## RuAsP (#31)
r2SCAN meta-GGA results
index of refraction for a-polarized light: 4.020
n (E ∥ b): 4.374
refractive index for light polarized along the c axis: 4.562

## ScGeNbO₆ (#102)
r2SCAN meta-GGA results
ordinary refractive index: 2.176
refractive index for light polarized along the c axis: 2.291

## TeOF2 (P21)
r2SCAN meta-GGA results
index of refraction (polarization at polar angle 13° from z, azimuth 180° from x): 1.729
index of refraction (polarization at polar angle 77° from z, azimuth 0° from x): 1.764
n (E ∥ b): 1.785

## MoTeSe (#160)
r2SCAN and r2SCAN+rVV10 results
ordinary refractive index: 4.226
refractive index for light polarized along the c axis: 2.812